First-principles data

crystal & space group & case & theory & result \\
\hline
Sc3NbMn8 & P1 & - & r²SCAN & plasma frequency 1.01 eV; rms Fermi velocity 0.86 ×10⁵ m/s; resistivity times mean free path 44.7 ×10⁻¹⁶ Ω m²; lowest plasma frequency 0.84 eV; highest plasma frequency 1.15 eV; resistivity times mean free path along best axis 35.4 ×10⁻¹⁶ Ω m² \\
Bi$_3$Mg$_4$ & I$\bar{4}$3d & - & r2SCAN+rVV10 & states at the Fermi level per eV per atom of its element (Bi 6s) 0.007; states at the Fermi level per eV per atom of its element (Bi 6p) 1.28 \\
gadolinium pyrosilicate & P4$_1$2$_1$2 & T/K = 600 & r²SCAN & median free path (heat carriers) 19 nm; median speed (heat carriers) 2.6 km/s; median lifetime (heat carriers) 5.9 ps \\
Ag2MnSO6 & R3 & - & PBEsol+DMFT & calculated band gap 1.89 eV \\